| Compound | Symmetry | Theory | Daylight transmittance of a 10 nm film [%] | Hyperbolic bandwidth [eV] | Average interband ε₂ between 800 and 2500 nm |
|---|---|---|---|---|---|
| monoclinic Y2Ag3SnS6 | C2/m | r2SCAN | 60 | 0.17 | 1.9 |
| monoclinic Y6CS5 | C2/m | r2SCAN | 82 | 0.00 | 13 |
| triclinic C14H16AuS6 | P-1 | r²SCAN+rVV10 | 95 | 0.33 | 2.3 |
| monoclinic CaGeSi | C2/m | r2SCAN | 26 | 0.11 | 1.8 |
| CaLaC4 | C2/m | r2SCAN | 95 | 0.10 | 6.5 |
| trigonal Ag5Pb2O6 | P-31m | r2SCAN | 60 | 0.19 | 0.60 |
| orthorhombic La6Mg5Zn | Cmmm | r2SCAN | 27 | 0.00 | 32 |
| rhombohedral BaMgPtAl | R3m | r2SCAN | 52 | 0.07 | 22 |
| tetragonal Ca2IrAuC | P4/mmm | r2SCAN | 41 | 0.14 | 14 |
| tetragonal KNa2Hg4 | I4/mmm | r2SCAN | 74 | 0.00 | 13 |
| monoclinic La4PtS7 | C2/m | r2SCAN | 79 | 0.86 | 0.82 |
| orthorhombic CaSc3S4 | Cmmm | r2SCAN | 86 | 0.00 | 7.5 |
| monoclinic La6Pt5 | C2/m | r2SCAN | 44 | 0.00 | 34 |
| Cs3PbBi2 | Ibam | r²SCAN+rVV10 | 39 | 0.23 | 5.2 |
| ThCr2Si2-type BaPd2As2 | - | r2SCAN | 42 | 0.00 | 13 |
| Cs3In2Br7 | I4/mmm | r²SCAN+rVV10 | 99 | 0.34 | 1.9 |
| SrAg2InS4 | I-42m | r2SCAN | 75 | 0.66 | 1.0 |
| BaAgTe2 | P4/nmm | r²SCAN+rVV10 | 77 | 1.41 | 0.52 |